With DFT (r2SCAN), we obtain for the Gd-Fe-Pd compound GdFePd₆ (Fm3̄m) a net moment per formula unit of 2.86 μB.
With DFT (r2SCAN), we obtain for the yttrium cobalt boride YCo₂B₂ (C2/c) a net moment of 0.00 μB per formula unit.
With r²SCAN+U, we obtain for Mg1 O10 P2 V2 (C2) a total spin moment of 2.00 μB per formula unit.
With revTPSS, we obtain for the magnesium iron germanide MgFeGe (P4/nmm) a magnetic moment per formula unit of 2.0 μB.
With DFT (r2SCAN), we obtain for the strontium copper zinc fluoride SrCuZnF₆ (C2) a total magnetic moment of 1.00 μB/formula unit.
With DFT (LDA), we obtain for Ni3O (P6322) a total spin moment of 0.35 μB per formula unit.
Calculations on CsRbLi6S4 (Cm) with r²SCAN+rVV10 yield a total spin moment per formula unit of 0.00 μB.
With DFT (PBEsol), we obtain for the cerium iridium germanide Ce₂IrGe (P2₁/m) a net moment of 0.49 μB/formula unit.
With HSE03, we obtain for Cl1 Gd1 Te1 (P4/nmm) (remark: other calculations of this phase find no net moment) a magnetic moment of 7.00 μB/formula unit.
Calculations on the barium gadolinium tungsten oxide Ba₃Gd₂WO₉ (P3̄m1) with r²SCAN+U (remark: the magnetic order is undecided) yield a total magnetic moment per formula unit of 14.00 μB.
Calculations on LiCu5Be(BF4)F12 (P-1) with r²SCAN+rVV10 yield a net magnetic moment per formula unit of 0.00 μB.
Calculations on the cesium yttrium zinc selenide CsY₃Zn₄Se₂ (R3̄m) with DFT (r2SCAN) yield a total spin moment of 0.00 μB per formula unit.